Computed values

We ran TPSS on GaB$_3$As$_4$ (P$\bar{4}$3m) and found that its enthalpy of mixing ΔH$_{mix}$ from the F$\bar{4}$3m end members GaAs and BAs is 175.9 meV atom⁻¹.